First-principles data

Calculations on Sc2Rh5SiB2 (P4/mbm) with r²SCAN with spin–orbit coupling (remark: The undoped crystal's own electrons and holes change the coefficient by 10 μV/K or more up to 10²¹ per cm³ at 300 K, up to 10²¹ at 600 K and up to 10²¹ at 900 K, and the second set's often at heavier doping and lower temperature too. Those values, of which some even have their sign reversed, hang on the overlap, and on giving electrons and holes the same relaxation time. r2SCAN can close a real gap. HSE06 gives these bands no gap) yield a thermoelectric power of the undoped crystal at 300 K of -11 μV/K, a thermoelectric power of the undoped crystal at 600 K of -22 μV/K and a thermoelectric power of the undoped crystal at 900 K of -32 μV/K.